DFT results

As2LiO7Sc in C2 by PET-OMat-S (machine-learned potential) → cell volume (Z = 2) 285.2 Å³
AlGa4InP6 in P3m1 by MACE-MPA-0 (machine-learned potential) → cell volume 262.7 Å³, number of formula units Z 1, volume per atom 21.89 Å³
Ge2In2O7 in Fd-3m by PET-OMat-S (machine-learned potential) → cell volume 964.7 Å³, number of atoms in the cell 88
Si4CSn3 in P-4m2 by GFN1-xTB (tight binding) → cell volume 175.0 Å³, number of formula units Z 1
GaPdPt2 in Fmmm by DFT-HSE06 → cell volume 474.2 Å³, number of atoms in the cell 32, volume per atom 14.82 Å³
Na2InGaTe4 in I-42m by DFT-PBEsol → cell volume 569.6 Å³, number of atoms in the cell 16, volume per atom 35.60 Å³
ordered BaPd2Sn1.5Ge0.5 in P-4m2 by DFT-r2SCAN → cell volume 237.9 Å³, number of atoms in the cell 10
Chevrel-phase AgMo6S8 by DFT-r2SCAN → cell volume (hexagonal axes) 823.0 Å³, number of formula units Z 3
MgSeTe2Zn2 in Imm2 by DFT-r2SCAN → cell volume 335.8 Å³, number of formula units Z 2, volume per atom 27.98 Å³
W by DFT-r2SCAN → cell volume 31.81 Å³, number of atoms in the cell 2
RbNa5As2 in Immm by DFT (LDA) → cell volume 473.3 Å³, number of atoms in the cell 16, volume per atom 29.58 Å³
Ba3O7Sr4 in Immm by r²SCANh → cell volume (Z = 2) 528.4 Å³, volume per atom 18.87 Å³
As2Rb2Zr in Ibam by r²SCAN+rVV10 → cell volume 727.6 Å³, number of atoms in the cell 20
Au3PSe4 in Pmn2_1 by DFT-HSE06 → cell volume (Z = 2) 411.8 Å³
Pb2SSe in P4/mmm by TPSS → cell volume 112.6 Å³, number of formula units Z 1
MgO6Pb2Re in Fm-3m by DFT-r2SCAN → cell volume 502.0 Å³, number of formula units Z 4